Calculated properties

Mg3PbSSe3 (space group Pmm2, orthorhombic)
functional: DFT-r2SCAN
unit-cell volume (8 atoms): 224.1 Å³

VTl2SCl5 (space group I4mm, tetragonal)
functional: DFT-HSE06
unit-cell volume (18 atoms): 480.5 Å³

Mg2CaSr3 (space group P4/mmm, tetragonal)
functional: AM05
unit-cell volume: 237.7 Å³
number of formula units Z: 1
volume per atom: 39.61 Å³

Hg3K6F14 (space group P3, trigonal)
functional: DFT-r2SCAN
unit-cell volume (23 atoms): 445.7 Å³

Al4Ni3Rh (space group P4/mmm, tetragonal)
functional: PET-OMat-S (machine-learned potential)
unit-cell volume: 99.42 Å³
number of atoms in the cell: 8
volume per atom: 12.43 Å³

NiGeWO6 (space group P2_1/c, monoclinic)
functional: r2SCAN+U
unit-cell volume: 374.4 Å³
number of atoms in the cell: 36

Sn2AuPt (space group P-3m1, trigonal)
functional: optB86b-vdW
unit-cell volume (4 atoms): 86.45 Å³

MnPSe3 (manganese selenophosphate) (space group R-3, rhombohedral)
functional: r2SCAN+rVV10
unit-cell volume (hexagonal axes): 701.7 Å³
number of atoms in the cell: 30